Calculated properties

Formula & Space group & Method & Remark & Result \\
\hline
cubic NbBaO$_{3}$ & - & MACE-MPA-0 (machine-learned potential) & - & unit cell volume (Z = 1) 71.52 Å³; volume per atom 14.30 Å³ \\
niobium vanadium boride NbVB$_{8}$ & C2/m & HISS & - & cell volume (20 atoms) 166.1 Å³ \\
Ta$_{2}$Ag$_{2}$P$_{3}$Cl$_{3}$ & Amm2 & MACE-MPA-0 (machine-learned potential) & - & cell volume 389.6 Å³; number of formula units Z 2 \\
TiZr$_{2}$HfS$_{6}$O$_{2}$ & C2 & MACE-MPA-0+D3(BJ) (machine-learned potential) & - & volume of the unit cell 520.0 Å³; number of formula units Z 2; volume per atom 21.67 Å³ \\
Sc-Pt-In compound ScPt$_{4}$In$_{3}$ & C2/m & DFT (r2SCAN) & - & conventional cell volume (Z = 2) 290.0 Å³ \\
Co-Pt-Pd compound CoPt$_{2}$Pd & P$\bar{1}$ & EAM (force field) & - & unit cell volume 55.54 Å³; number of formula units Z 1; volume per atom 13.89 Å³ \\
powellite (MoCaO$_{4}$) & - & DFT (PBEsol) & - & cell volume V (24 atoms) 306.3 Å³; volume per atom 12.76 Å³ \\
CuBiOSe & P4/nmm & r²SCAN+rVV10 & - & conventional cell volume 136.4 Å³; number of formula units Z 2; volume per atom 17.05 Å³ \\
Na-In compound NaIn$_{2}$ & I4/mmm & MACE-MPA-0 (machine-learned potential) & - & volume of the conventional unit cell 161.7 Å³; number of atoms in the cell 6 \\
MnAgAu2S4 & I-42m & MACE-MPA-0 (machine-learned potential) & - & unit cell volume 347.8 Å³; number of atoms in the cell 16; volume per atom 21.74 Å³ \\
AuAsTe & C2/c & DFT (PBEsol) & doubtful: it relaxed to a cell whose proportions differ from the given one's by over 8% & unit cell volume (24 atoms) 568.3 Å³ \\
Co$_{4}$As$_{2}$P$_{2}$SeS$_{3}$ & P1 & PET-OMat-S (machine-learned potential) & - & unit-cell volume 170.5 Å³; number of atoms in the cell 12; volume per atom 14.21 Å³ \\
Co-Ni-Pt-Cu compound Co$_{4}$Ni$_{2}$Pt$_{3}$Cu & Cm & DFT (r2SCAN) & - & cell volume V 247.4 Å³; number of formula units Z 2; volume per atom 12.37 Å³ \\
CoMn & P-6m2 & optB86b-vdW & - & volume of the conventional unit cell (2 atoms) 20.35 Å³; volume per atom 10.17 Å³ \\
AuAg & P-3m1 & EAM (force field) & - & cell volume 68.12 Å³; number of atoms in the cell 4 \\
Sc-Zr-Pd compound ScZr$_{2}$Pd & I4/mmm & DFT (r2SCAN) & - & unit-cell volume 330.1 Å³; number of atoms in the cell 16 \\